Calculated properties

r²SCAN predicts that Ni$_3$VSe$_4$ (P$\bar{4}$3m) has a K/G of 1.94, a speed of sound (longitudinal) of 3.61 km s⁻¹, a transverse sound velocity of 2.00 km s⁻¹, a Debye-averaged speed of sound of 2.22 km s⁻¹, a Debye temperature of 244 K and a κ$_{ph}$,min of 0.57 W/m-K. r²SCAN+rVV10 gives La$_6$Bi$_3$As$_2$Te (C2/m) (remark: metallic, and in good metals electrons carry most of the heat) a K/G of 1.73, a speed of sound (longitudinal) of 3.86 km s⁻¹, a transverse sound velocity of 2.21 km s⁻¹, a Debye-averaged speed of sound of 2.45 km s⁻¹, a Debye temperature of 227 K and a κ$_{ph}$,min of 0.44 W/m-K. r²SCAN gives BaRh2O4 (Pmmn) a K/G of 2.88, a speed of sound (longitudinal) of 5.35 km s⁻¹, a transverse sound velocity of 2.61 km s⁻¹, a Debye-averaged speed of sound of 2.93 km s⁻¹, a Debye temperature of 359 K and a κ$_{ph}$,min of 0.99 W/m-K. r²SCAN predicts that SrLa$_2$Co (R$\bar{3}$m) (remark: metallic, and in good metals electrons carry most of the heat) has a K/G of 3.09, a speed of sound (longitudinal) of 2.57 km s⁻¹, a transverse sound velocity of 1.22 km s⁻¹, a Debye-averaged speed of sound of 1.38 km s⁻¹, a Debye temperature of 123 K and a κ$_{ph}$,min of 0.25 W/m-K. r²SCAN gives Y$_2$NiGa$_2$ (C2/m) (remark: metallic, and in good metals electrons carry most of the heat) a K/G of 2.14, a speed of sound (longitudinal) of 4.73 km s⁻¹, a transverse sound velocity of 2.54 km s⁻¹, a Debye-averaged speed of sound of 2.83 km s⁻¹, a Debye temperature of 309 K and a κ$_{ph}$,min of 0.73 W/m-K. r²SCAN predicts that CaGa$_2$Bi (P4/mmm) (remark: metallic, and in good metals electrons carry most of the heat) has a K/G of 2.94, a speed of sound (longitudinal) of 3.05 km s⁻¹, a transverse sound velocity of 1.48 km s⁻¹, a Debye-averaged speed of sound of 1.66 km s⁻¹, a Debye temperature of 171 K and a κ$_{ph}$,min of 0.40 W/m-K. r²SCAN+U predicts that Ba2FeNbO6 (Fm-3m) has a K/G of 1.76, a speed of sound (longitudinal) of 6.71 km s⁻¹, a transverse sound velocity of 3.81 km s⁻¹, a Debye-averaged speed of sound of 4.24 km s⁻¹, a Debye temperature of 532 K and a κ$_{ph}$,min of 1.4 W/m-K. r²SCAN+rVV10 predicts that Sr$_5$YS$_6$ (C2/m) (remark: metallic, and in good metals electrons carry most of the heat) has a K/G of 1.51, a speed of sound (longitudinal) of 5.45 km s⁻¹, a transverse sound velocity of 3.23 km s⁻¹, a Debye-averaged speed of sound of 3.58 km s⁻¹, a Debye temperature of 361 K and a κ$_{ph}$,min of 0.76 W/m-K. r²SCAN gives V$_3$Rh$_2$ (I4/mmm) (remark: metallic, and in good metals electrons carry most of the heat) a K/G of 3.15, a speed of sound (longitudinal) of 5.83 km s⁻¹, a transverse sound velocity of 2.75 km s⁻¹, a Debye-averaged speed of sound of 3.10 km s⁻¹, a Debye temperature of 387 K and a κ$_{ph}$,min of 1.1 W/m-K. r²SCAN gives Sr$_3$GeO$_5$ (P4/ncc) a K/G of 1.26, a speed of sound (longitudinal) of 4.71 km s⁻¹, a transverse sound velocity of 2.93 km s⁻¹, a Debye-averaged speed of sound of 3.23 km s⁻¹, a Debye temperature of 386 K and a κ$_{ph}$,min of 0.95 W/m-K. r²SCAN gives Y2MgPt2 (Immm) (remark: metallic, and in good metals electrons carry most of the heat) a K/G of 2.75, a speed of sound (longitudinal) of 4.09 km s⁻¹, a transverse sound velocity of 2.03 km s⁻¹, a Debye-averaged speed of sound of 2.27 km s⁻¹, a Debye temperature of 243 K and a κ$_{ph}$,min of 0.59 W/m-K. r²SCAN predicts that CsMn(SCN)$_3$ (P2$_1$/c) has a K/G of 2.23, a speed of sound (longitudinal) of 2.99 km s⁻¹, a transverse sound velocity of 1.59 km s⁻¹, a Debye-averaged speed of sound of 1.77 km s⁻¹, a Debye temperature of 187 K and a κ$_{ph}$,min of 0.43 W/m-K. r²SCAN gives Ba$_2$RhIrSn$_4$ (Amm2) (remark: metallic, and in good metals electrons carry most of the heat) a K/G of 2.23, a speed of sound (longitudinal) of 3.51 km s⁻¹, a transverse sound velocity of 1.86 km s⁻¹, a Debye-averaged speed of sound of 2.08 km s⁻¹, a Debye temperature of 206 K and a κ$_{ph}$,min of 0.45 W/m-K. r²SCAN+U gives GeMoO$_4$ (I4$_1$md) a K/G of 2.23, a speed of sound (longitudinal) of 8.00 km s⁻¹, a transverse sound velocity of 4.24 km s⁻¹, a Debye-averaged speed of sound of 4.74 km s⁻¹, a Debye temperature of 645 K and a κ$_{ph}$,min of 1.9 W/m-K. r²SCAN+rVV10 gives ZrS$_2$ (P6$_3$mc) a K/G of 1.66, a speed of sound (longitudinal) of 4.22 km s⁻¹, a transverse sound velocity of 2.44 km s⁻¹, a Debye-averaged speed of sound of 2.71 km s⁻¹, a Debye temperature of 283 K and a κ$_{ph}$,min of 0.62 W/m-K. r²SCAN predicts that Mg$_3$Zr$_2$Cu$_4$ (P$\bar{3}$m1) (remark: metallic, and in good metals electrons carry most of the heat) has a K/G of 1.97, a speed of sound (longitudinal) of 5.29 km s⁻¹, a transverse sound velocity of 2.91 km s⁻¹, a Debye-averaged speed of sound of 3.24 km s⁻¹, a Debye temperature of 378 K and a κ$_{ph}$,min of 0.95 W/m-K. r²SCAN+U predicts that orthorhombic CrVO4 (Cmcm) has a K/G of 1.72, a speed of sound (longitudinal) of 6.93 km s⁻¹, a transverse sound velocity of 3.97 km s⁻¹, a Debye-averaged speed of sound of 4.41 km s⁻¹, a Debye temperature of 581 K and a κ$_{ph}$,min of 1.6 W/m-K. r²SCAN gives Ti$_2$VIr (P4$_2$/mmc) (remark: metallic, and in good metals electrons carry most of the heat) a K/G of 2.65, a speed of sound (longitudinal) of 5.62 km s⁻¹, a transverse sound velocity of 2.82 km s⁻¹, a Debye-averaged speed of sound of 3.16 km s⁻¹, a Debye temperature of 383 K and a κ$_{ph}$,min of 1.0 W/m-K. r²SCAN+rVV10 predicts that YSc5Sb6 (C2/m) (remark: metallic, and in good metals electrons carry most of the heat) has a K/G of 1.72, a speed of sound (longitudinal) of 4.75 km s⁻¹, a transverse sound velocity of 2.72 km s⁻¹, a Debye-averaged speed of sound of 3.02 km s⁻¹, a Debye temperature of 304 K and a κ$_{ph}$,min of 0.65 W/m-K. r²SCAN gives HfNi$_2$Rh (P4/mmm) (remark: metallic, and in good metals electrons carry most of the heat) a K/G of 2.01, a speed of sound (longitudinal) of 5.30 km s⁻¹, a transverse sound velocity of 2.90 km s⁻¹, a Debye-averaged speed of sound of 3.23 km s⁻¹, a Debye temperature of 404 K and a κ$_{ph}$,min of 1.1 W/m-K. r²SCAN predicts that cupromolybdite (Cu$_3$Mo$_2$O$_9$) has a K/G of 1.91, a speed of sound (longitudinal) of 4.60 km s⁻¹, a transverse sound velocity of 2.56 km s⁻¹, a Debye-averaged speed of sound of 2.85 km s⁻¹, a Debye temperature of 353 K and a κ$_{ph}$,min of 0.94 W/m-K. r²SCAN gives Zr5AgIn4 (P4/mmm) (remark: metallic, and in good metals electrons carry most of the heat) a K/G of 1.99, a speed of sound (longitudinal) of 4.65 km s⁻¹, a transverse sound velocity of 2.55 km s⁻¹, a Debye-averaged speed of sound of 2.85 km s⁻¹, a Debye temperature of 305 K and a κ$_{ph}$,min of 0.70 W/m-K. r²SCAN+rVV10 predicts that SnGeSe$_3$ (P$\bar{3}$1m) (remark: metallic, and in good metals electrons carry most of the heat) has a K/G of 2.13, a speed of sound (longitudinal) of 3.04 km s⁻¹, a transverse sound velocity of 1.63 km s⁻¹, a Debye-averaged speed of sound of 1.82 km s⁻¹, a Debye temperature of 183 K and a κ$_{ph}$,min of 0.40 W/m-K. r²SCAN predicts that MgCN$_2$ (Pnma) has a K/G of 1.64, a speed of sound (longitudinal) of 8.01 km s⁻¹, a transverse sound velocity of 4.65 km s⁻¹, a Debye-averaged speed of sound of 5.16 km s⁻¹, a Debye temperature of 700 K and a κ$_{ph}$,min of 2.0 W/m-K. r²SCAN predicts that Y$_2$Rh$_3$PdIn$_2$ (P3m1) (remark: metallic, and in good metals electrons carry most of the heat) has a K/G of 3.05, a speed of sound (longitudinal) of 4.45 km s⁻¹, a transverse sound velocity of 2.13 km s⁻¹, a Debye-averaged speed of sound of 2.39 km s⁻¹, a Debye temperature of 264 K and a κ$_{ph}$,min of 0.67 W/m-K. r²SCAN gives Y$_2$RuRhGa (Imm2) (remark: metallic, and in good metals electrons carry most of the heat) a K/G of 3.23, a speed of sound (longitudinal) of 4.68 km s⁻¹, a transverse sound velocity of 2.19 km s⁻¹, a Debye-averaged speed of sound of 2.47 km s⁻¹, a Debye temperature of 271 K and a κ$_{ph}$,min of 0.69 W/m-K. r²SCAN predicts that MgTiNi2Sb2 (I-42d) has a K/G of 1.60, a speed of sound (longitudinal) of 5.59 km s⁻¹, a transverse sound velocity of 3.26 km s⁻¹, a Debye-averaged speed of sound of 3.62 km s⁻¹, a Debye temperature of 414 K and a κ$_{ph}$,min of 1.0 W/m-K. r²SCAN predicts that Ni5ZnB2 (#71) (remark: metallic, and in good metals electrons carry most of the heat) has a K/G of 2.52, a speed of sound (longitudinal) of 6.19 km s⁻¹, a transverse sound velocity of 3.15 km s⁻¹, a Debye-averaged speed of sound of 3.53 km s⁻¹, a Debye temperature of 489 K and a κ$_{ph}$,min of 1.5 W/m-K. r²SCAN gives SrMg$_3$Cu$_2$ (P6/mmm) (remark: metallic, and in good metals electrons carry most of the heat) a K/G of 1.92, a speed of sound (longitudinal) of 4.58 km s⁻¹, a transverse sound velocity of 2.54 km s⁻¹, a Debye-averaged speed of sound of 2.83 km s⁻¹, a Debye temperature of 300 K and a κ$_{ph}$,min of 0.68 W/m-K. r²SCAN predicts that Ca$_3$WN$_3$ (Cmcm) (remark: metallic, and in good metals electrons carry most of the heat) has a K/G of 1.64, a speed of sound (longitudinal) of 5.62 km s⁻¹, a transverse sound velocity of 3.26 km s⁻¹, a Debye-averaged speed of sound of 3.62 km s⁻¹, a Debye temperature of 423 K and a κ$_{ph}$,min of 1.0 W/m-K. r²SCAN gives Hf$_6$ON (P$\bar{3}$1c) (remark: metallic, and in good metals electrons carry most of the heat) a K/G of 1.89, a speed of sound (longitudinal) of 4.53 km s⁻¹, a transverse sound velocity of 2.52 km s⁻¹, a Debye-averaged speed of sound of 2.81 km s⁻¹, a Debye temperature of 324 K and a κ$_{ph}$,min of 0.80 W/m-K. r²SCAN gives Ca$_2$LaZn$_4$ (Immm) (remark: metallic, and in good metals electrons carry most of the heat) a K/G of 2.21, a speed of sound (longitudinal) of 3.76 km s⁻¹, a transverse sound velocity of 2.00 km s⁻¹, a Debye-averaged speed of sound of 2.23 km s⁻¹, a Debye temperature of 228 K and a κ$_{ph}$,min of 0.51 W/m-K.